compound & symmetry & theory & result \\
\hline
B2 PdCu & Pm-3m, #221 & MEAM (force field) & unit-cell volume (2 atoms) 25.41 Å³; volume per atom 12.70 Å³ \\
rhombohedral yttrium bismuth telluride (Y4Bi2Te3) & R-3m, #166 & r2SCAN+rVV10 & unit-cell volume (hexagonal axes, Z = 3) 906.7 Å³ \\